r2SCAN run on CsIr2As2 (I4/mmm, No. 139) finished: volume of the unit cell = 241.0 Å³, number of formula units Z = 2